DFT results

We ran PET-OMAD-S (machine-learned potential) on ordered Sr0.5Ca0.5Hg2 (space group Cm) and found that its unit-cell volume is 310.0 Å³ and its number of atoms in the cell is 12.
We ran DFT (LDA) on AgSiP (space group R3m) and found that its unit cell volume (hexagonal axes) is 176.0 Å³ and its number of formula units Z is 3.
We ran DFT (PBEsol) on Mg2YAs2 (space group P-3m1) and found that its unit-cell volume (5 atoms) is 109.1 Å³.
When Sr2Pt2In (space group C2/c) is calculated with DFT (PBEsol), the unit-cell volume is 489.1 Å³, the number of atoms in the cell is 20 and the volume per atom is 24.45 Å³.
We ran r2SCAN+rVV10 on KBi (space group Cmcm) and found that its cell volume is 325.2 Å³ and its number of atoms in the cell is 8.
We ran hybrid DFT (HSE06) on Mg4RhAg (space group P4/mmm) and found that its unit cell volume is 108.9 Å³, its number of formula units Z is 1 and its volume per atom is 18.15 Å³.
When Co3TlAl2 (space group P4/mmm) is calculated with HSE12, the unit cell volume is 75.26 Å³ and the number of atoms in the cell is 6.
When Sn3Ge4Si3 (space group Imm2) is calculated with GFN1-xTB (tight binding), the conventional cell volume is 519.3 Å³ and the number of formula units Z is 2.
We ran SevenNet-0 (machine-learned potential) on Ba2GaSnAs (space group P21/m) and found that its cell volume (Z = 2) is 370.5 Å³.
We ran HISS+SOC on GaAl3P3As (space group R3m) and found that its unit cell volume (hexagonal axes, 24 atoms) is 499.4 Å³.
When SrB4O7 (space group Pnma) is calculated with hybrid DFT (HSE06), the unit cell volume (Z = 4) is 402.7 Å³ and the volume per atom is 8.390 Å³.
When petříčekite (CuSe2) is calculated with DFT (PBEsol), the unit cell volume is 113.6 Å³ and the number of atoms in the cell is 6.
When Fe3Ni3Sb4 (space group P2/m) is calculated with r2SCAN+rVV10, the unit cell volume is 1310 Å³, the number of formula units Z is 8 and the volume per atom is 16.38 Å³.
We ran MACE-MPA-0 (machine-learned potential) on In5GaAs6 (space group P-4m2) and found that its cell volume V is 344.8 Å³ and its number of formula units Z is 1.
When NiGeO3 (space group R-3) is calculated with r2SCAN+U, the unit cell volume (hexagonal axes, Z = 6) is 288.9 Å³.
We ran SevenNet-0 (machine-learned potential) on ReSTe (space group F-43m) and found that its cell volume is 1095 Å³ and its number of formula units Z is 16.
When Zr2NbC2 (space group C2/m) is calculated with DFT (r2SCAN), the volume of the unit cell is 297.0 Å³ and the number of atoms in the cell is 20.
When alpha-AuTi3 (space group Pm-3m) is calculated with DFT (PBE), the unit cell volume is 67.59 Å³ and the number of atoms in the cell is 4.
When Na2MgSi (space group P4/nmm) is calculated with HSE06+D3, the unit cell volume is 153.8 Å³ and the number of formula units Z is 2.
When Ga3AlBP5 (space group R3m) is calculated with r2SCANh, the volume of the conventional unit cell (hexagonal axes, 30 atoms) is 556.8 Å³.
When NaGeF2Br (space group P2_1/m) is calculated with hybrid DFT (HSE06), the cell volume V (10 atoms) is 197.0 Å³.
We ran DFT (r2SCAN) on CuGaS2 (space group P4/mmm) and found that its volume of the unit cell (4 atoms) is 63.08 Å³.
When ScAlBr2Cl4 (space group P-1) is calculated with PET-OMat-S (machine-learned potential), the unit cell volume is 200.6 Å³ and the number of formula units Z is 1.
We ran DFT (PBEsol) on Rb2YSbTe4 (space group P2/m) and found that its unit-cell volume (8 atoms) is 290.0 Å³.